According to PET-OMAD-S (machine-learned potential), Cd$_3$HgZn$_2$Se$_6$ (Cm, #8) has a unit cell volume of 630.5 Å³ and a number of formula units Z of 2.
According to r2SCAN meta-GGA, C15 ZrMo$_2$ (Fd-3m, #227) has a unit-cell volume of 437.6 Å³ and a number of atoms in the cell of 24.
According to SevenNet-0+D3(BJ) (machine-learned potential), Ag$_2$MnSO$_6$ (R3, #146) has a unit cell volume (hexagonal axes, 30 atoms) of 342.9 Å³ and a volume per atom of 11.43 Å³.
According to DFT-LDA, stannite Cu2HgSnSe4 (I-42m) has a unit cell volume (Z = 2) of 377.5 Å³.
According to MACE-MPA-0 (machine-learned potential), In2GaAl2P3Sb2 (Cm) has a cell volume V of 520.4 Å³, a number of formula units Z of 2 and a volume per atom of 26.02 Å³.
According to HSE06 hybrid DFT, Hg$_4$ZnS$_4$Te (Imm2, #44) has a cell volume (20 atoms) of 526.3 Å³.
According to r2SCAN+SOC, Zn$_2$InSb$_2$ (P-3m1, #164) has a unit cell volume of 125.2 Å³ and a number of formula units Z of 1.
According to r2SCAN meta-GGA, Pd4Pt3 (C2/m) has a unit-cell volume of 215.7 Å³, a number of formula units Z of 2 and a volume per atom of 15.41 Å³.
According to PET-OMat-S (machine-learned potential), BaFCl (P4/nmm, #129) has a unit-cell volume (Z = 2) of 145.9 Å³ and a volume per atom of 24.32 Å³.
According to DFT (PBEsol), Ba2NbSnO6 (P4/mmm) has a unit-cell volume of 146.2 Å³ and a number of formula units Z of 1.
At the SevenNet-0 (machine-learned potential) level, thortveitite-type Mg$_2$As$_2$O$_7$ shows a cell volume of 270.7 Å³ and a number of atoms in the cell of 22.
According to r2SCAN+rVV10, Cs$_2$Rb$_3$Br$_3$F$_2$ (I4/mmm, #139) has a volume of the conventional unit cell of 746.2 Å³, a number of formula units Z of 2 and a volume per atom of 37.31 Å³.
At the PET-MAD-S 1.6+D3(BJ) (machine-learned potential) level, Cs$_2$GeF$_2$Cl$_4$ (I4/mmm, #139) shows a unit cell volume of 491.5 Å³ and a number of atoms in the cell of 18.
According to PET-MAD (a learned potential that was trained on r2SCAN), at its own relaxed structure and not DFT's, L12 NbRh$_3$ has a cell volume of 57.84 Å³, a number of formula units Z of 1 and a volume per atom of 14.46 Å³.
At the r2SCAN meta-GGA level, Ce$_3$EuErN$_5$ (R-3m, #166) shows a volume of the unit cell (hexagonal axes, Z = 6) of 952.8 Å³.
At the PET-OMAD-S (machine-learned potential) level, Cd2Hg2SSeTe2 (Cmm2) shows a volume of the unit cell of 486.9 Å³ and a number of formula units Z of 2.